Simulation summary

[r2SCAN] beta-AlAu₂: DOS at E_F with SOC = 0.25 per eV per atom
[PET-MAD-S 1.6 (machine-learned potential)] tetragonal Cu₅Ag in P4/mmm, #123, pressure: 10 GPa: lowest zone-center optical phonon frequency (negative if imaginary) = 96.13 cm⁻¹
[r2SCAN] rhombohedral Sc₃S₂ in R3̄c, #167: modulus of rigidity (G) = 29.3 GPa, E = 79.5 GPa, Poisson's ratio = 0.36, crystallographic density D_x = 3.32 g/cm3, bulk modulus B = 91.6 GPa, A_U = 2.2
[r2SCAN] monoclinic Pd₆Ba₂SbTe in C2/m, #12: plasma energy ħω_p = 2.64 eV, Fermi velocity v_F (rms) = 4.40 ×10⁵ m/s, resistivity–mean free path product (ρλ) = 32.6 ×10⁻¹⁶ Ω m², lowest free-carrier plasma energy = 2.41 eV, largest intraband plasma frequency = 2.86 eV, ρ × λ (best axis) = 28.2 ×10⁻¹⁶ Ω m²
[r2SCAN+rVV10] Pm-3m RuAl(100) on Pnma PbCl2(101), fit 2 (remark: this method failed a lab check: work of separation): separation work = 1.62 J/m²
[r2SCAN] tetragonal PdTa₂Ti in P4mm, #99: EFG tensor eigenvalue V_zz for Ti = 1.15 ×10²¹ V/m², asymmetry parameter of the electric field gradient at Ti = 0.00, absolute value of the nuclear quadrupole coupling constant of titanium = 6.86 MHz, highest pure quadrupole resonance frequency of titanium = 1.47 MHz, EFG tensor eigenvalue V_zz for Pd = -9.00 ×10²¹ V/m², asymmetry parameter of the electric field gradient at Pd = 0.00
[r2SCAN+rVV10] orthorhombic Ti₃B₃N in Cmcm, #63: ΔH_f = -1.33 eV atom⁻¹
[r2SCAN] hexagonal NiYSi in P6̄m2, #187: real permittivity ε′ at 633 nm = -8.3, ε_2 at 633 nm = 12
[r2SCAN + SOC] rock-salt ScSb in Fm-3m, electrons (remark: The undoped crystal's own electrons and holes change the coefficient by 10 μV/K or more up to 10²¹ per cm³ at 300 K, up to 10²¹ at 600 K and up to 10²¹ at 900 K, and the second set's often at heavier doping and lower temperature too. Those values hang on the overlap, and on giving electrons and holes the same relaxation time. r2SCAN can close a real gap. HSE06 gives these bands no gap): maximum PF/τ at 300 K = 0.81 ×10¹⁰ W/(m K² s), maximum PF/τ at 600 K = 3.1 ×10¹⁰ W/(m K² s), maximum PF/τ at 900 K = 6.7 ×10¹⁰ W/(m K² s)
[r2SCAN+rVV10] tetragonal Cu₂AgSbTe₄ in I4̄2m, #121, (112) surface: γ_surf = 0.40 J/m²
[r2SCAN] monoclinic Pd₈AsTe₂ in C2/m, #12: real permittivity ε′ at 633 nm = -1.9, ε_2 at 633 nm = 16
[HSE06] monoclinic Zn₃TeSe₂ in Cc, #9, (331̄) surface, top layer Zn₂TeSe₂, then Zn, from the bulk band edges: surface electron affinity χ = 3.67 eV
[r2SCAN+D4] rhombohedral Ca₂RbO₆I in R3̄, #148: static relative permittivity = 8.5
[HSE06] YBiB15C11N15H26Te3 in P1: calculated bandgap = 1.80 eV
[r2SCAN] tetragonal SnAl₄Ru₅ in P4/mmm, #123: bulk modulus = 219 GPa
[r2SCAN] Co-B-C metallic glass (19 at.% B and 6 at.% C, balance Co) (remark: a learned potential made the glass): vibrational specific heat (harmonic, T = 500 K) = 0.496 J/g·K, vibrational specific heat (harmonic, T = 600 K) = 0.506 J/g·K
[r2SCAN] orthorhombic aluminum oxyhydroxide in Pmn2₁, #31: effective electron mass in the a direction = 0.40 m_e, c-axis electron effective mass = 0.40 m_e, electron effective mass along the b axis = 0.42 m_e
[r2SCAN] triclinic V₂MgTe₂O₁₀ in P1̄, #2: ΔH_f = -2.03 eV atom⁻¹
[HSEsol] orthorhombic AgLaSrSTe₂ in Cmcm, #63, point defect Bi_Te, substitution level 1/12 (remark: doubtful): calculated width of the largest electronic gap close to E_F = 0.364 eV, net magnetic moment of the simulation cell (spin only) = 1 μB, maximum local spin moment = 0.260 μB
[r2SCAN] hexagonal Sn₂Rh₃La in P6/mmm, #191, Sn-119 Moessbauer spectrometry: Sn isomer shift δ (vs. CaSnO₃ or SnO₂) = 1.60 mm/s, nuclear quadrupole splitting of Sn = 1.23 mm/s, EFG tensor eigenvalue V_zz for Sn = -14.9 ×10²¹ V/m², asymmetry parameter of the electric field gradient at Sn = 0.00
[r2SCAN] cubic Cr₄FeAgSe₈ in F4̄3m, #216: silver 4d occupation number per atom = 9.8, occupied Ag 4d band centre relative to the VBM = -3.91 eV, iron 3d occupation number per atom = 6.2, occupied Fe 3d band centre relative to the VBM = -4.36 eV, chromium 3d occupation number per atom = 4.7, occupied Cr 3d band centre relative to the VBM = -2.29 eV
[r2SCAN] rhombohedral Sn₂Ga₃ in R3̄m, #166: mean interband ε″ (800–2500 nm) = 55
[harmonic phonons in HSE06 (as a correction to r2SCAN's, with PBEsol+U's Born charges)] monoclinic W₂GdRbO₈ in C2/c, #15: 1D u_rms (O, 298 K, HSE06) = 0.091 angstrom, phonon band centre ω_av of O at the HSE06 level = 466 cm⁻¹
[r2SCAN+U+rVV10] monoclinic MnPb₃Br₆Cl₂ in C2/m, #12: electron density-of-states effective mass = 0.62 m_e, effective DOS N_c (T = 300 K) = 1.2e+19 cm^-3, energy separation to the next conduction band of the same spin = 0.05 eV, m_h = 2.0 m_e, density-of-states mass m_d* for holes = 3.7 m_e, valence band effective density of states N_v at 300 K = 1.8e+20 cm^-3